Computed values

| Formula | Symmetry | Case | Method | Remark | Result |
|---|---|---|---|---|---|
| NaAlSe2 | Pna21 | - | r2SCAN | - | enthalpy of formation -1.22 eV atom⁻¹ |
| Ta4CoAs | I422 | (112) surface, non-spin-polarized | r2SCAN | - | WF 4.02 eV |
| ThBiAs | I4/mmm | - | r2SCAN+rVV10 | - | calculated energy band gap 0.00 eV |
| Sn2S3Se | - | sheet | PBE | doubtful | conduction band minimum below the vacuum level 5.20 eV |
| Sn2PtS2Se4 | Cm | sheet, 2 layers | PBE+D3(BJ) | - | cleaving energy 0.41 J m⁻² |
| K8Cu3O8 | P-1 | - | r2SCAN | - | atomic volume 16.5 Å3/atom |
| BaMg2SbAs | C2/m | - | LDA | - | enthalpy of formation -0.89 eV atom⁻¹ |
| SnPtS2Se2 | C2/m | atomically thin sheet, 2-layer | PBE+D3(BJ) | - | cleaving energy 0.37 J m⁻² |
| AgSn3 | P-3m1 | - | AM05 | - | atomic volume 24.2 Å3/atom |
| Rb2(IO3)(NO3) | Cm | - | r2SCAN | - | ρ 3.80 g/cm³; formation energy with respect to competing phases 21 meV atom⁻¹; cohesive energy per atom 3.47 eV atom⁻¹ |
| Sr2RhNbO6 | P21/c | - | PBE | - | ρ 6.08 g/cm³; formation energy with respect to competing phases -17 meV atom⁻¹; cohesive energy per atom 5.87 eV atom⁻¹ |
| NaTiCl3 | Pnma | - | r2SCAN+U+rVV10 | - | maximum spin polarization of the current over all directions 0.0 %; maximum altermagnetic splitting ΔE_max 0.00 eV; average AM spin splitting 0.000 eV; stabilization energy of the best altermagnetic state over the best non-altermagnetic state -4.5 meV per magnetic atom |